{"compound": "rhombohedral Ir9MnMo2", "space_group": "R-3m", "system": "double counting: fixed, bands: r2scan, kelvin: 600", "method": "r²SCAN+DMFT at 600 K with a fixed double counting", "magnetic ions' share of the states at the poorer edge of the gap by DMFT, taken as 0 if there is no gap or a wide band sets it [%]": 0.00}
{"compound": "La3Ni2Cu3", "space_group": "Cmcm", "method": "r²SCAN+DMFT at 600 K with a fixed double counting", "magnetic ions' share of the states at the poorer edge of the gap by DMFT, taken as 0 if there is no gap or a wide band sets it [%]": 0.00}
{"compound": "Na2Ti4O9", "space_group": "C2/m", "system": "double counting: following, bands: r2scan, kelvin: 600", "method": "r²SCAN+DMFT at 600 K with no U on the anions", "magnetic ions' share of the states at the poorer edge of the gap by DMFT, taken as 0 if there is no gap or a wide band sets it [%]": 0.00}
{"compound": "monoclinic Li2N5Ta3", "space_group": "C2/m", "method": "PBEsol+DMFT at 600 K", "magnetic ions' share of the states at the poorer edge of the gap by DMFT, taken as 0 if there is no gap or a wide band sets it [%]": 0.00}
{"compound": "monoclinic Pd5Te2", "space_group": "C2/m", "method": "PBEsol+DMFT at 600 K with a fixed double counting", "magnetic ions' share of the states at the poorer edge of the gap by DMFT, taken as 0 if there is no gap or a wide band sets it [%]": 0.00}
{"compound": "TiCrSn4", "space_group": "P6222", "system": "double counting: fixed, bands: r2scan, kelvin: 600", "method": "r²SCAN+DMFT at 600 K with a fixed double counting", "magnetic ions' share of the states at the poorer edge of the gap by DMFT, taken as 0 if there is no gap or a wide band sets it [%]": 0.00}
{"compound": "tetragonal CoFe6Pt", "space_group": "P4/mmm", "system": "double counting: fixed, bands: pbesol, kelvin: 600", "method": "PBEsol+DMFT at 600 K with a fixed double counting", "magnetic ions' share of the states at the poorer edge of the gap by DMFT, taken as 0 if there is no gap or a wide band sets it [%]": 0.00, "mean lasting moment of the Fe atoms by DMFT [μB]": 2.21}
{"compound": "NaV4O8", "space_group": "Cm", "method": "r²SCAN+DMFT at 600 K", "magnetic ions' share of the states at the poorer edge of the gap by DMFT, taken as 0 if there is no gap or a wide band sets it [%]": 57}
{"compound": "monoclinic InNiPd6Te", "space_group": "C2/m", "system": "double counting: fixed, bands: pbesol, kelvin: 600", "method": "PBEsol+DMFT at 600 K with a fixed double counting", "magnetic ions' share of the states at the poorer edge of the gap by DMFT, taken as 0 if there is no gap or a wide band sets it [%]": 0.00}
{"compound": "1T-NbS2", "system": "double counting: fixed, bands: r2scan, kelvin: 600", "method": "r²SCAN+DMFT at 600 K with a fixed double counting", "magnetic ions' share of the states at the poorer edge of the gap by DMFT, taken as 0 if there is no gap or a wide band sets it [%]": 0.00}
{"compound": "tetragonal AsCoLi", "space_group": "P4/nmm", "system": "double counting: fixed, kelvin: 600", "method": "PBEsol+DMFT at 600 K with a fixed double counting", "magnetic ions' share of the states at the poorer edge of the gap by DMFT, taken as 0 if there is no gap or a wide band sets it [%]": 0.00}
{"compound": "rhombohedral Ba2Ni17", "space_group": "R-3m", "system": "double counting: fixed, bands: pbesol, kelvin: 600", "method": "PBEsol+DMFT at 600 K with a fixed double counting", "magnetic ions' share of the states at the poorer edge of the gap by DMFT, taken as 0 if there is no gap or a wide band sets it [%]": 0.00}
{"compound": "Li8LuScTi4Te13", "space_group": "P3m1", "system": "double counting: fixed, bands: r2scan, kelvin: 600", "method": "r²SCAN+DMFT at 600 K with a fixed double counting", "magnetic ions' share of the states at the poorer edge of the gap by DMFT, taken as 0 if there is no gap or a wide band sets it [%]": 0.00}
{"compound": "cubic MnTaV4", "space_group": "F-43m", "system": "double counting: fixed, bands: r2scan, kelvin: 600", "method": "r²SCAN+DMFT at 600 K with a fixed double counting", "magnetic ions' share of the states at the poorer edge of the gap by DMFT, taken as 0 if there is no gap or a wide band sets it [%]": 0.00}
{"compound": "trigonal Fe5Pd", "space_group": "P-3m1", "system": "double counting: fixed, bands: pbesol, kelvin: 600", "method": "PBEsol+DMFT at 600 K with a fixed double counting", "magnetic ions' share of the states at the poorer edge of the gap by DMFT, taken as 0 if there is no gap or a wide band sets it [%]": 0.00, "mean lasting moment of the Fe atoms by DMFT [μB]": 2.20}